First-principles data

| Crystal | Symmetry | Method | Remark | Net moment per formula unit [μB] |
|---|---|---|---|---|
| La<sub>4</sub>Mg | I4/mmm | r²SCAN+rVV10 | - | 0.6 |
| NiSc<sub>2</sub>Se<sub>5</sub> | Cm | r²SCAN+rVV10 | the magnetic order is undecided | 0.31 |
| CeCuOTe | P2<sub>1</sub>/m | r²SCAN | - | 1.0 |
| U2Ni3Al | P63/mmc | LDA | another spin order may be lower | 1.16 |
| AgCdIn<sub>2</sub> | P4/mmm | r²SCAN | - | 0.00 |
| Cs<sub>2</sub>RuBrCl<sub>5</sub> | I4mm | PBEsol | another spin order may be lower | 2.00 |
| GaSiHS | Pnma | r²SCAN | - | 0.00 |
| MnCoAs | Pnma | r²SCAN | - | 3.08 |
| CaCu<sub>16</sub>In<sub>8</sub>B<sub>7</sub>Se<sub>31</sub>Br | P1 | r²SCANh | - | 0.00 |
| Eu<sub>2</sub>OIF | Cmme | r²SCAN+rVV10 | - | 14.0 |
| γ-Sb<sub>2</sub>O<sub>3</sub> | - | HSE06+D3 | - | 0.00 |
| Mn3Pt2PdNi6 | Pmm2 | r²SCAN | another spin order may be lower | 16.08 |
| α-ThC<sub>2</sub> | - | r²SCAN+rVV10 | - | 0.00 |
| Sr<sub>2</sub>Ni<sub>3</sub>O<sub>5</sub> | Immm | PBE+U | - | 0.00 |
| Zn<sub>3</sub>FeO<sub>4</sub> | Pmn2<sub>1</sub> | r²SCAN+U | - | 0.00 |
| TiIrP | F-43m | r²SCAN | - | 0.00 |
| GdGaO3 | C2/m | PBEsol | another spin order may be lower | 7.0 |
| Co<sub>2</sub>Be | I4/mmm | r²SCAN | - | 0.00 |
| Dy<sub>3</sub>PaNi<sub>4</sub>B<sub>16</sub> | I-4m2 | r²SCAN | 4f moments left out | 0.00 |
| Mg2Ti2Pt3 | I4/mmm | PBEsol | - | 0.00 |
| NiAs-type PtPb | - | LDA | - | 0.00 |
| ScNi<sub>2</sub>B<sub>2</sub>C | I4/mmm | r²SCAN | - | 0.00 |
| Ag3SiSe4 | I-42m | r²SCAN+rVV10 | - | 0.00 |
| MnFe3In4O12 | Pmma | r²SCAN+U+rVV10 | - | 0.00 |